Formula & Symmetry & Case & Functional & Remark & Result & experiment \\
\hline
NbAg$_{3}$S$_{4}$ & I$\bar{4}$3m, cubic & - & r2SCAN meta-GGA & - & lowest optical-branch frequency at the BZ center (negative for an imaginary mode) 23.62 cm⁻¹; average high-frequency dielectric constant 9.620; zero-frequency electronic refractive index (directional average) 3.102; birefringence (n$_{e}$ − n$_{o}$) 0.000 & - \\
AlCo$_{2}$Mn & Fm$\bar{3}$m, cubic & - & DFT-LDA & - & lowest optical-branch frequency at the BZ center (negative for an imaginary mode) 252.5 cm⁻¹ & - \\
Ir$_{4}$YCa & F$\bar{4}$3m, cubic & (001) biaxial strain, ε = +1% & r2SCAN meta-GGA & - & lowest optical-branch frequency at the BZ center (negative for an imaginary mode) 60.35 cm⁻¹ & - \\
LiCu$_{4}$I$_{5}$ & R$\bar{3}$m, rhombohedral & - & GFN1-xTB (tight binding) & - & lowest optical-branch frequency at the BZ center (negative for an imaginary mode) 37.68 cm⁻¹ & - \\
Sr2Fe3O5 & Cmmm & on the lattice of Sr2Cu3O5 & PET-OMat-S (machine-learned potential) & - & lowest optical-branch frequency at the BZ center (negative for an imaginary mode) -48.03 cm⁻¹ & - \\
AlB$_{3}$N$_{3}$P & Cm, monoclinic & - & PET-OMat-S (machine-learned potential) & - & lowest optical-branch frequency at the BZ center (negative for an imaginary mode) 167.6 cm⁻¹ & - \\
FePb2 & P42/mnm & - & HSE06 hybrid DFT & not the ground state; doubtful: the cell isn't fully relaxed & lowest optical-branch frequency at the BZ center (negative for an imaginary mode) -28.51 cm⁻¹ & - \\
YI$_{3}$ (yttrium iodide) & P6$_{3}$/m, hexagonal & in the NpI$_{3}$ lattice & DFT (PBEsol) & - & lowest optical-branch frequency at the BZ center (negative for an imaginary mode) 52.78 cm⁻¹ & - \\
Sr$_{4}$SbCl$_{5}$ & Immm, orthorhombic & - & r²SCAN+D3(BJ)-ATM & - & lowest optical-branch frequency at the BZ center (negative for an imaginary mode) 49.83 cm⁻¹; average high-frequency dielectric constant 3.665; zero-frequency electronic refractive index (directional average) 1.914 & - \\
Ag$_{2}$Au$_{4}$La & I4/mmm, tetragonal & - & DFT (PBEsol) & - & lowest optical-branch frequency at the BZ center (negative for an imaginary mode) 51.06 cm⁻¹; phonon-limited basal-plane resistivity at 300 K 23.30 μΩ·cm; c-axis ρ$_{e}$-ph at 300 K 24.91 μΩ·cm; electron-phonon coupling constant λ 0.404; electron mean free path (EMFP) at 300 K 6.521 nm & - \\
Ca$_{4}$PCl$_{5}$ & C2/m, monoclinic & under uniaxial strain of +2% in the [100] direction & r2SCAN meta-GGA & - & lowest optical-branch frequency at the BZ center (negative for an imaginary mode) 58.83 cm⁻¹; average high-frequency dielectric constant 3.285; zero-frequency electronic refractive index (directional average) 1.813 & - \\
ordered Mg$_{1.5}$Zn$_{0.5}$SiO$_{4}$ & Cm, monoclinic & uniaxial strain ∥ [001]: +3%, transverse dimensions constant & r2SCAN meta-GGA & - & lowest optical-branch frequency at the BZ center (negative for an imaginary mode) 81.02 cm⁻¹ & - \\
Hg$_{2}$Cd$_{4}$SSe$_{5}$ & P3m1, trigonal & - & PET-OMat-S (machine-learned potential) & - & lowest optical-branch frequency at the BZ center (negative for an imaginary mode) 19.36 cm⁻¹; direction-averaged lattice contribution to the thermal conductivity at 300 K 1.459 W m-1 K-1; lattice contribution to the thermal conductivity normal to the c axis at 300 K 1.611 W m-1 K-1; lattice thermal conductivity parallel to c (300 K) 1.155 W m-1 K-1; κ$_{l}$,avg (300 K, no isotope scattering) 1.471 W m-1 K-1 & - \\
Zn$_{4}$YSr & Immm, orthorhombic & - & HSE06 hybrid DFT & - & lowest optical-branch frequency at the BZ center (negative for an imaginary mode) -39.28 cm⁻¹ & - \\
NiCo$_{3}$Hf$_{2}$Si$_{4}$ & P$\bar{4}$m2, tetragonal & - & DFT (PBEsol) & - & lowest optical-branch frequency at the BZ center (negative for an imaginary mode) 89.48 cm⁻¹ & - \\
CdPbSSe & R3m, rhombohedral & - & r2SCAN meta-GGA & - & lowest optical-branch frequency at the BZ center (negative for an imaginary mode) 58.81 cm⁻¹; direction-averaged lattice contribution to the thermal conductivity at 300 K 1.024 W m-1 K-1; lattice contribution to the thermal conductivity normal to the c axis at 300 K 1.008 W m-1 K-1; lattice thermal conductivity parallel to c (300 K) 1.056 W m-1 K-1; κ$_{l}$,avg (300 K, no isotope scattering) 1.025 W m-1 K-1 & - \\
AlN (aluminum nitride) & F$\bar{4}$3m, cubic & under uniaxial strain of -1.5% in the [111] direction & DFT (PBEsol) & - & lowest optical-branch frequency at the BZ center (negative for an imaginary mode) 657.8 cm⁻¹; direction-averaged lattice contribution to the thermal conductivity at 300 K 298.8 W m-1 K-1; lattice contribution to the thermal conductivity normal to the c axis at 300 K 293.8 W m-1 K-1; lattice thermal conductivity parallel to c (300 K) 309.0 W m-1 K-1; κ$_{l}$,avg (300 K, no isotope scattering) 299.4 W m-1 K-1 & AlN (P63mc): thermal conductivity 2.5 W/(cm K) (single crystal, 300 K, grown by sublimation); unstrained AlN (2H, P63mc): thermal conductivity 285 W/(m K); unstrained AlN (P63mc): thermal conductivity 180 W/(m K) (ceramic, sintered) \\
L21 AlFeCo$_{2}$ & - & (001) biaxial strain, ε = -3% & SevenNet-0 (machine-learned potential) & - & lowest optical-branch frequency at the BZ center (negative for an imaginary mode) 178.2 cm⁻¹ & - \\
Ga$_{5}$InBAs$_{7}$ & R3m, rhombohedral & under uniaxial strain of +3% in the [0001] direction & DFT (PBEsol) & - & lowest optical-branch frequency at the BZ center (negative for an imaginary mode) 32.46 cm⁻¹ & - \\
Pd$_{2}$PtMg & P4/mmm, tetragonal & (001) biaxial strain, ε = -2% & DFT (PBEsol) & - & lowest optical-branch frequency at the BZ center (negative for an imaginary mode) 131.7 cm⁻¹ & - \\
Pd$_{2}$LaMgLi & I$\bar{4}$m2, tetragonal & under uniaxial strain of +1.6% in the [100] direction & DFT (PBEsol) & - & lowest optical-branch frequency at the BZ center (negative for an imaginary mode) 79.16 cm⁻¹ & - \\
Ga$_{5}$Ti$_{3}$ & Pmmm, orthorhombic & - & HSE12 & - & lowest optical-branch frequency at the BZ center (negative for an imaginary mode) 114.2 cm⁻¹ & - \\
AlInN2 & P-4m2 & +1% uniaxial strain along [100] & DFT (PBEsol) & - & lowest optical-branch frequency at the BZ center (negative for an imaginary mode) 201.8 cm⁻¹ & - \\
gray As & R-3m & -2% uniaxial strain along [11-20] & rVV10 & - & lowest optical-branch frequency at the BZ center (negative for an imaginary mode) 182.8 cm⁻¹ & - \\